DFT results

Formula	Symmetry	Theory	Minimum direct gap minus fundamental gap from HSE06 with spin-orbit coupling [eV]	SOC-induced band gap narrowing (HSE06) [eV]
BeCN2	Cmc2_1	HSE06 with spin-orbit coupling	1.55	0.00
O2Zr	Pca2_1	HSE06 with spin-orbit coupling	0.13	0.01
HgZn3Te4	P-43m	HSE06 with spin-orbit coupling	0.00	0.31